Simulation summary

CoW3(PO4)6 in R3, rhombohedral by r²SCAN+U => magnetic moment 1.00 μB per formula unit
VSnS4 in C2/m by r²SCAN+D3(BJ) (remark: another spin order may be lower) => magnetic moment 1.01 μB per formula unit